DFT results

compound & symmetry & system & theory & result \\
\hline
Ba4AgAuO6 & Cmcm & N on O's site, site 8e at 0.15 0 0 & DD-RSH-CAM & E(+1/+2) - E_VBM 0.25 eV; E_CBM - E(+1/+2) 3.69 eV; E(0/+1) - E_VBM 1.55 eV; E_CBM - E(0/+1) 2.39 eV; E(−1/0) - E_VBM 2.11 eV; E_CBM - E(−1/0) 1.84 eV \\
In2TeO6 & Pnnm & at 300 K & DFT (r2SCAN) & κ_lat (a axis) 8.6 W/m-K; lattice thermal conductivity κl in the b direction 16 W/m-K; lattice thermal conductivity along the c axis 12 W/m-K \\
SrCuSbS3 & P21/m & - & DFT (r2SCAN) & S 3p-band center vs. VBM (occupied states) -3.42 eV \\
Ba2Pd4CuSb3 & P-4m2 & - & DFT (r2SCAN) & cell volume per atom 23.3 Å^3/atom \\